Calculated properties

Formula	Space group	Case	Functional	Remark	Result	lab value
EuRh3B	Pm-3m	-	r2SCAN	-	volume magnetization μ_0M 0.86 T	-
Sn2NiInPd	P3m1, no. 156	constrained to the PdAuNiSn2 lattice	SevenNet-0 (machine-learned potential)	-	softest optical mode frequency at q = 0 (negative if unstable) 58.16 1/cm	-
MgCa2Li4Si2N6	C2/m, no. 12	Bi atom occupying a Si lattice site (BiSi), 1 out of 4	r2SCAN	-	substitution energy E_sub 7.82 eV	-
ZnCd4Te5	R3m, no. 160	N atom occupying a Te lattice site (NTe), Wyck. 3a, frac. coords. 0 0 0.95, most defect-favoring growth limit	r²SCAN+rVV10 with HSE06 band edges	-	energy of defect formation with the Fermi level at the gap centre 2.58 eV	-
Sc6Si2Bi	Immm, no. 71	-	r2SCAN	-	D(E_F) 0.67 per eV per atom	-
ZnCs2O2	Ibam, no. 72	temperature: 900, bands: hse06, carriers: electrons, doping: 19	AMSET without the carriers' screening of phonons (r²SCAN's bands fitted to HSE06's, with spin-orbit coupling)	-	Seebeck coefficient calculated with AMSET at 900 K and an electron concentration of 10¹⁹ cm⁻³ -303 μV K⁻¹; (S²σ)_max (n-type, T = 900 K, AMSET) 1.4 μW/(cm K²); maximum n-type power factor along the best axis at 900 K (AMSET) 1.5 μW/(cm K²); ratio of the maximum n-type power factor along the best axis to the worst-axis power factor at the same carrier concentration (AMSET, 900 K) 1.1; maximum n-type thermoelectric figure of merit at 900 K for an assumed κ_L 0.11	-
C12H9ClFNO3	P-1, no. 2	-	r²SCAN+rVV10 shifted to the HSE06 gap	-	589 nm refractive index along an indicatrix axis inclined at 23° to a 1.54; refractive index at 589 nm in a direction 49° from the b axis 2.01; refractive index at 589 nm at 27° to the c axis 2.17	-
ZrScCSe	P-6m2, no. 187	-	r2SCAN	-	calculated band gap 0.00 eV	-
Zr5Sn3N	P63/mcm	(0001) surface, ending in Zr3Sn3 over Zr2N and, on the other side, ending in Zr2N over Zr3Sn3	r2SCAN	-	averaged surface energy E_surf 1.60 J/m^2; half the trace of the mean surface stress tensor (tensile positive) 1.2 N/m	-
Lu2C	P-3m1, no. 164	constrained to the Sc2C lattice	MS2	-	density of states N(E) averaged over approximately E_F ± 0.2 eV 0.678 states/eV per atom; average electron speed at the Fermi level 2.305 10⁵ m/s	-
monoclinic Cu2SiS3	Cc, no. 9	-	Boltzmann equation in r²SCAN	-	ratio of coherence conductivity κ_c to total lattice thermal conductivity κ_L at 300 K (BTE with the r2SCAN functional) 3.44 %; max/min LTC anisotropy at 300 K (DFT-r2SCAN + BTE) 1.20; lattice thermal conductivity along the least conductive direction at 300 K (BTE, r2SCAN) 4.20 W/mK; average phonon linewidth-to-frequency ratio at 300 K from the Boltzmann transport equation with r2SCAN 3.80 %; directionally averaged lattice thermal conductivity κ_L at 300 K from the r2SCAN phonon BTE 4.52 W/mK	thermal conductivity = 1.2 W/(m K) (low-temperature allotrope, polycrystal, 298 K)
Cr/GaSb(110) contact	-	-	r²SCAN with HSE06 band edges	this method failed a lab check: a barrier's change between two contacts on one III–V crystal; this method failed a lab check: a barrier's change between two nitrides or other such compounds on Si or Ge	electron Schottky barrier 0.267 eV; hole Schottky barrier 0.271 eV	-
Hg3Sr	P6_3/mmc, no. 194	-	r2SCAN	-	plasma frequency 5.3 eV; square root of the mean-square Fermi velocity 0.75 ×10⁶ m/s; Allen–Dynes logarithmically averaged phonon energy 4.0 meV; coupling-weighted RMS phonon energy 5.6 meV; product λ⟨ω²⟩ of electron-phonon coupling strength and mean-square phonon energy 31 meV²; phonon energy at which the cumulative electron-phonon coupling λ(ω) reaches half its total 4.3 meV	-
Al4ZnTi4	I4/mmm, no. 139	-	r2SCAN	-	orbital-resolved DOS at E_F for Ti 3d (eV⁻¹ per Ti atom) 1.19; orbital-resolved DOS at E_F for Zn 3d (eV⁻¹ per Zn atom) 0.024; orbital-resolved DOS at E_F for Al 3p (eV⁻¹ per Al atom) 0.30	-
CoFe2La8	P-1, no. 2	-	r2SCAN	-	orbital-resolved DOS at E_F for La 5d (eV⁻¹ per La atom) 0.75; orbital-resolved DOS at E_F for La 4f (eV⁻¹ per La atom) 0.067; orbital-resolved DOS at E_F for Fe 3d (eV⁻¹ per Fe atom) 0.50; orbital-resolved DOS at E_F for Co 3d (eV⁻¹ per Co atom) 0.24	-
InOF	Fddd	holes	r²SCAN + spin-orbit coupling	-	thermopower S with 1e+18 carriers/cm³ at 900 K 769 μV K⁻¹; thermopower S with 1e+19 carriers/cm³ at 900 K 571 μV K⁻¹; thermopower S with 1e+20 carriers/cm³ at 900 K 377 μV K⁻¹; thermopower S with 1e+21 carriers/cm³ at 900 K 202 μV K⁻¹	-
TaLa3O7	P-1, no. 2	free carriers (electrons)	HSE06 + spin-orbit coupling	-	thermopower S with 1e+18 carriers/cm³ at 600 K -700 μV K⁻¹; thermopower S with 1e+19 carriers/cm³ at 600 K -501 μV K⁻¹; thermopower S with 1e+20 carriers/cm³ at 600 K -303 μV K⁻¹; thermopower S with 1e+21 carriers/cm³ at 600 K -112 μV K⁻¹	-
CaF2	Fm-3m	-	HSE06	-	calculated band gap 9.48 eV	band gap = 12.0 eV (298 K)
SnPtSSe3	Cm	sheet, 1 layer	LDA	doubtful: it includes the strain energy of another functional's geometry	E_f -0.37 eV per atom	-
SnMnN2	Pna2_1, no. 33	gap: HSE06, wavelength: 193, period: 100, width: 30, height: 150	r²SCAN with the gap of HSE06, with independent particles	-	film n at 193 nm 2.50; thin-film extinction coefficient (k) at λ = 193 nm 1.05	-
VLi2KCl6	R-3, no. 148	-	HSE06	-	calculated E_g (direct) 3.08 eV	-
Cd3Mg2TeS4	I-4m2, no. 119	-	r²SCAN + spin-orbit coupling	-	σ_aa/τ at zero doping and T = 900 K 0.0026 ×10¹⁸ per Ω m s; relaxation-time-normalized electrical conductivity of the undoped crystal parallel to the c axis at 900 K 0.0018 ×10¹⁸ per Ω m s	-
CdCoMn2	F-43m, no. 216	-	HSE06	not the ground state	largest local spin magnetic moment μ_spin 4.170 μ_B	-
Ru2LiNa3O6	C2/m, no. 12	-	r2SCAN	-	V/N 10.6 Å3/atom	-